First-principles data

| crystal | theory | average Bader charge of Tm [e] | average Bader charge of Mg [e] | average Bader charge of Se [e] |
|---|---|---|---|---|
| spinel Tm₂MgSe₄ | r2SCAN+rVV10 | 1.92 | 1.66 | -1.38 |